Calculated properties

crystal  space group  functional  remark  piezoelectric constant e<sub>14</sub> [C/m²]  piezoelectric constant e<sub>25</sub> [C/m²]  piezoelectric constant e<sub>36</sub> [C/m²]
BaAg2HfSe4  I222  r2SCAN+rVV10 and r2SCAN  signs depend on the cell's orientation  0.12  0.29  0.18